Y12Co6Cu (Im-3, #204); PBEsol+DMFT at 600 K with a fixed double counting; percentage of magnetic-ion-derived states at the poorer edge of the DMFT gap E_g, reported as 0 if E_g is zero or set by a wide band 0.00 %; electronic heat capacity coefficient by DMFT 44.8 mJ/(mol K²)
TiCuGe (Pnma, #62); r2SCAN+DMFT at 600 K with a fixed double counting; percentage of magnetic-ion-derived states at the poorer edge of the DMFT gap E_g, reported as 0 if E_g is zero or set by a wide band 0.00 %; electronic heat capacity coefficient by DMFT 5.01 mJ/(mol K²)
ZrTiMn2 (Fm-3m, #225), double counting: fixed, bands: pbesol, kelvin: 600; PBEsol+DMFT at 600 K with a fixed double counting; percentage of magnetic-ion-derived states at the poorer edge of the DMFT gap E_g, reported as 0 if E_g is zero or set by a wide band 0.00 %; electronic heat capacity coefficient by DMFT 33.2 mJ/(mol K²)
YMnC2 (Pnma, #62), double counting: fixed, bands: pbesol, kelvin: 600; PBEsol+DMFT at 600 K with a fixed double counting; percentage of magnetic-ion-derived states at the poorer edge of the DMFT gap E_g, reported as 0 if E_g is zero or set by a wide band 0.00 %; electronic heat capacity coefficient by DMFT 9.6 mJ/(mol K²)
Ti5Mn4 (P-3m1), double counting: fixed, bands: pbesol, kelvin: 600; PBEsol+DMFT at 600 K with a fixed double counting; percentage of magnetic-ion-derived states at the poorer edge of the DMFT gap E_g, reported as 0 if E_g is zero or set by a wide band 0.00 %; electronic heat capacity coefficient by DMFT 58.5 mJ/(mol K²)
TiNbC2 (R-3m, #166); r2SCAN+DMFT at 600 K with a fixed double counting; percentage of magnetic-ion-derived states at the poorer edge of the DMFT gap E_g, reported as 0 if E_g is zero or set by a wide band 0.00 %; electronic heat capacity coefficient by DMFT 3.2 mJ/(mol K²)
W3MnB3 (Cmcm, #63); r2SCAN+DMFT at 600 K with a fixed double counting; percentage of magnetic-ion-derived states at the poorer edge of the DMFT gap E_g, reported as 0 if E_g is zero or set by a wide band 0.00 %; electronic heat capacity coefficient by DMFT 21.98 mJ/(mol K²)
Hf2Ni9Ge (P4/mmm, #123); PBEsol+DMFT at 600 K with a fixed double counting; percentage of magnetic-ion-derived states at the poorer edge of the DMFT gap E_g, reported as 0 if E_g is zero or set by a wide band 0.00 %; electronic heat capacity coefficient by DMFT 7 mJ/(mol K²)
delta-TiH2 (Fm-3m, #225); PBEsol+DMFT at 600 K with a fixed double counting; percentage of magnetic-ion-derived states at the poorer edge of the DMFT gap E_g, reported as 0 if E_g is zero or set by a wide band 0.00 %; electronic heat capacity coefficient by DMFT 6.3 mJ/(mol K²) [observed: TiH2 (phase not stated): Sommerfeld coefficient 4.5 mJ/(mol K²)]
ZrNi3P2 (C2/m, #12); PBEsol+DMFT at 600 K with a fixed double counting; percentage of magnetic-ion-derived states at the poorer edge of the DMFT gap E_g, reported as 0 if E_g is zero or set by a wide band 0.00 %; electronic heat capacity coefficient by DMFT 8.10 mJ/(mol K²)
Ti3Se (I-4, #82); PBEsol+DMFT at 600 K with a fixed double counting; percentage of magnetic-ion-derived states at the poorer edge of the DMFT gap E_g, reported as 0 if E_g is zero or set by a wide band 0.00 %; electronic heat capacity coefficient by DMFT 9.48 mJ/(mol K²)
Ti5Co8Rh2In5 (R-3m, #166); r2SCAN+DMFT at 600 K with a fixed double counting; percentage of magnetic-ion-derived states at the poorer edge of the DMFT gap E_g, reported as 0 if E_g is zero or set by a wide band 0.00 %; electronic heat capacity coefficient by DMFT 82 mJ/(mol K²)
MnAlB (Cmcm, #63), double counting: fixed, bands: r2scan, kelvin: 600; r2SCAN+DMFT at 600 K with a fixed double counting; percentage of magnetic-ion-derived states at the poorer edge of the DMFT gap E_g, reported as 0 if E_g is zero or set by a wide band 0.00 %; electronic heat capacity coefficient by DMFT 15.6 mJ/(mol K²)
Ta5Ga2C3 (R-3m, #166); r2SCAN+DMFT at 600 K with a fixed double counting; percentage of magnetic-ion-derived states at the poorer edge of the DMFT gap E_g, reported as 0 if E_g is zero or set by a wide band 0.00 %; electronic heat capacity coefficient by DMFT 5.3 mJ/(mol K²)
LaNiCd (P-62m, #189), double counting: fixed, bands: r2scan, kelvin: 600; r2SCAN+DMFT at 600 K with a fixed double counting; percentage of magnetic-ion-derived states at the poorer edge of the DMFT gap E_g, reported as 0 if E_g is zero or set by a wide band 0.00 %; electronic heat capacity coefficient by DMFT 5.61 mJ/(mol K²)
MgCoNi (Amm2, #38); PBEsol+DMFT at 600 K with a fixed double counting; percentage of magnetic-ion-derived states at the poorer edge of the DMFT gap E_g, reported as 0 if E_g is zero or set by a wide band 0.00 %; electronic heat capacity coefficient by DMFT 21.3 mJ/(mol K²)